DFT results

Task: estimate the r2SCAN meta-GGA result for Ni3Sn4 (#12) (+2.4% shear deformation between [010] and [100]) (remark: without LO-TO splitting).
Answer: highest zone-center phonon frequency 242 cm-1

Q: What does r2SCAN meta-GGA give for K3NaW2O8 (#15) (remark: without LO-TO splitting)?
A: The highest zone-center phonon frequency is 951 cm-1.

Q: What does PET-MAD-S 1.6 (machine-learned potential) give for Ti4VPd3 (#123) (remark: without LO-TO splitting)?
A: The highest zone-center phonon frequency is 315 cm-1.

Q: What does r2SCAN meta-GGA give for Mn2AlGe (#107) (remark: doubtful: the cells may be in different spin or electronic states, so their differences needn't come from the stated change; without LO-TO splitting)?
A: The highest zone-center phonon frequency is 439 cm-1.

Task: estimate the r2SCAN meta-GGA result for Zn3SnS2Se2 (#65) (remark: without LO-TO splitting).
Answer: highest zone-center phonon frequency 248 cm-1

Q: What does r2SCANh give for ZnAlSbTe (#160) (remark: without LO-TO splitting)?
A: The highest zone-center phonon frequency is 324 cm-1.

Q: What does r2SCAN meta-GGA give for NaLuF4 (P3) (remark: without LO-TO splitting)?
A: The highest zone-center phonon frequency is 461 cm-1.

Task: estimate the DFT-LDA result for Cs2YbCl4 (I4/mmm) (+1.5% biaxial strain in the (001) plane) (remark: without LO-TO splitting).
Answer: highest zone-center phonon frequency 252 cm-1

Q: What does DFT (PBEsol) give for ZrTi2Ni3Si3 (#156) ((0001) biaxial strain, ε = -1.5%) (remark: without LO-TO splitting)?
A: The highest zone-center phonon frequency is 358 cm-1.

Task: estimate the DFT (PBEsol) result for Y2RuNiZn (#44) ((001) biaxial strain, ε = -1%) (remark: without LO-TO splitting).
Answer: highest zone-center phonon frequency 216 cm-1

Task: estimate the r2SCAN+U result for MnVF4 (#14) (remark: without LO-TO splitting).
Answer: highest zone-center phonon frequency 486 cm-1

Task: estimate the r2SCAN meta-GGA result for CsEr2Cu3Se5 (Cmcm) (remark: has imaginary modes; without LO-TO splitting).
Answer: highest zone-center phonon frequency 232 cm-1